First-principles data

When Ba₂OsH₆ (Fm-3m) is calculated with r²SCAN, the average on-site harmonic force constant for barium is 77 N/m, the average on-site harmonic force constant for osmium is 436 N/m and the average on-site harmonic force constant for hydrogen is 78 N/m.